Calculated properties

- CrNiPt (space group Imm2): r²SCAN ΔE_hull 104 meV/atom, cohesive energy 4.82 eV per atom, D(E_F) 0.90 per eV per atom, bare Sommerfeld coefficient 6.36 mJ/(mol K²), crystallographic density D_x 13.03 g/cm3, formation energy with SOC -0.211 eV per atom
- RuAgSb6 (space group C2/m): r2SCAN+rVV10 ΔE_hull 73 meV/atom, cohesive energy 3.37 eV per atom, D(E_F) 0.44 per eV per atom, bare Sommerfeld coefficient 8.24 mJ/(mol K²), crystallographic density D_x 7.33 g/cm3, formation energy with SOC -0.037 eV per atom
- BaBr5Pt (space group C2/c): r2SCAN+rVV10 ΔE_hull 47 meV/atom, cohesive energy 3.50 eV per atom, D(E_F) 0.03 per eV per atom, bare Sommerfeld coefficient 0.49 mJ/(mol K²), crystallographic density D_x 5.96 g/cm3, formation energy with SOC -1.243 eV per atom
- Pd5SbTi6 (space group Cmmm): r²SCAN ΔE_hull 54 meV/atom, cohesive energy 4.79 eV per atom, D(E_F) 0.74 per eV per atom, bare Sommerfeld coefficient 21.0 mJ/(mol K²), crystallographic density D_x 8.10 g/cm3, formation energy with SOC -0.528 eV per atom
- Sc4FeRh (space group C2/c): r²SCAN ΔE_hull 107 meV/atom, cohesive energy 4.68 eV per atom, D(E_F) 0.80 per eV per atom, bare Sommerfeld coefficient 11.34 mJ/(mol K²), crystallographic density D_x 4.70 g/cm3
- Co2CrIr (space group P4/mmm): r²SCAN ΔE_hull 93 meV/atom, cohesive energy 5.05 eV per atom, D(E_F) 0.67 per eV per atom, bare Sommerfeld coefficient 6.36 mJ/(mol K²), crystallographic density D_x 12.25 g/cm3, formation energy with SOC -0.032 eV per atom
- Y5RhGa2 (space group Pbam): r²SCAN ΔE_hull 30 meV/atom, cohesive energy 4.59 eV per atom, D(E_F) 0.68 per eV per atom, bare Sommerfeld coefficient 12.72 mJ/(mol K²), crystallographic density D_x 5.65 g/cm3
- NbNi4V (space group C2/m): r²SCAN ΔE_hull 45 meV/atom, cohesive energy 5.16 eV per atom, D(E_F) 0.68 per eV per atom, bare Sommerfeld coefficient 9.66 mJ/(mol K²), crystallographic density D_x 8.73 g/cm3
- BiMgRh2 (space group P4/mmm): r²SCAN ΔE_hull 90 meV/atom, cohesive energy 4.02 eV per atom, D(E_F) 0.32 per eV per atom, bare Sommerfeld coefficient 3.00 mJ/(mol K²), crystallographic density D_x 10.84 g/cm3, formation energy with SOC -0.248 eV per atom
- BaPdPtSn2 (space group P4/nmm): r²SCAN ΔE_hull 0.0 meV/atom, cohesive energy 4.50 eV per atom, D(E_F) 0.51 per eV per atom, bare Sommerfeld coefficient 6.00 mJ/(mol K²), crystallographic density D_x 9.24 g/cm3, formation energy with SOC -0.814 eV per atom
- Au2Ba2In (space group Cmmm): r²SCAN ΔE_hull 30 meV/atom, cohesive energy 3.39 eV per atom, D(E_F) 0.63 per eV per atom, bare Sommerfeld coefficient 7.40 mJ/(mol K²), crystallographic density D_x 8.19 g/cm3, formation energy with SOC -0.718 eV per atom
- HfTaTe4 (space group P2/m): r2SCAN+rVV10 ΔE_hull 54 meV/atom, cohesive energy 4.82 eV per atom, D(E_F) 0.45 per eV per atom, bare Sommerfeld coefficient 6.30 mJ/(mol K²), crystallographic density D_x 8.17 g/cm3, formation energy with SOC -0.647 eV per atom